Calculated properties

DFT-r2SCAN gives BaMgGe₂ (space group Pnma) a unit cell volume of 414.1 Å³ and a number of formula units Z of 4.
BEEF-vdW gives Ti2Pd4Ni2B (space group I4/mmm) a unit cell volume (Z = 2) of 250.2 Å³ and a volume per atom of 13.90 Å³.